ZnAl2SiP4 (I-42m) by DFT (r2SCAN) → volume of the conventional unit cell 316.0 Å³, number of formula units Z 2, volume per atom 19.75 Å³
AlGa5P6 (Cm, monoclinic) by DFT (r2SCAN) → cell volume (24 atoms) 487.4 Å³
Ni2Ag2SnSb (P4mm) by HISS+SOC → unit-cell volume 101.1 Å³, number of atoms in the cell 6
NaCl-type lithium iodide by DFT (r2SCAN) → conventional cell volume (8 atoms) 219.2 Å³
scandium(III) oxide (Sc2O3) (R3m, rhombohedral) by SCAN → cell volume (hexagonal axes, 15 atoms) 184.2 Å³, volume per atom 12.28 Å³
O26Sn7Ti6 (P21, monoclinic) by DFT (r2SCAN) → cell volume V 885.3 Å³, number of formula units Z 2
copper(II) aluminate spinel by SevenNet-0 (machine-learned potential) → unit cell volume (Z = 8) 543.8 Å³, volume per atom 9.711 Å³
Ni3Pt2 (I4/mmm, tetragonal) by EAM (force field) → cell volume 123.4 Å³, number of atoms in the cell 10